Simulation summary

crystal, symmetry, case, method, result, lab value
BaMo₂F₈, No. 71, -, r²SCAN+U, calculated direct band gap 4.33 eV, -
yttrium disulfide, No. 12, -, HSE06, calculated direct band gap 3.13 eV; calculated electronic band gap Eg with SOC included 2.85 eV, -
AgSbF₇, No. 62, -, HSE06, calculated direct band gap 2.97 eV; calculated electronic band gap Eg with SOC included 2.86 eV, -
CaZr(PO₄)₂, No. 62, -, HSE06, calculated direct band gap 6.37 eV; calculated electronic band gap Eg with SOC included 6.31 eV, -
HgCl2, Pnma, on the r2SCAN+rVV10 structure, LC-ωPBE, calculated direct band gap 9.64 eV, band gap = 4.4 eV
ferroelectric lithium niobate, No. 161, -, r²SCANh, calculated direct band gap 4.96 eV; calculated electronic band gap Eg with SOC included 4.85 eV; crystal density 4.68 g cm⁻³; energy above the convex hull of competing phases -28 meV/atom, "smallest direct gap = 4.0 eV (single crystal, 298 K, direct transition), band gap = 4.0 eV (approximate), density = 4.63 g/cm³ (single crystal)"
BaUS3, Imma, -, HSE06, calculated direct band gap 2.11 eV, -
Ti2GeO6, Ibam, -, HSE06, calculated direct band gap 5.62 eV; calculated electronic band gap Eg with SOC included 5.62 eV; crystal density 2.48 g cm⁻³; energy above the convex hull of competing phases 52 meV/atom, -
BaRhRuO₆, No. 149, -, HSE06, calculated direct band gap 1.24 eV, -
TlHgSe, C2/m, -, HSE06, calculated direct band gap 1.20 eV; calculated electronic band gap Eg with SOC included 0.78 eV, -
Ra₂FeTaO₆, No. 225, -, HSE06, calculated direct band gap 3.22 eV; calculated electronic band gap Eg with SOC included 3.09 eV, -
Sr₂Co₃O₈, No. 2, -, HSE06, calculated direct band gap 2.69 eV, -